First-principles data

[DFT-PBEsol] CsH2PO4 (P21): unit cell volume = 230.9 Å³, number of atoms in the cell = 16, volume per atom = 14.43 Å³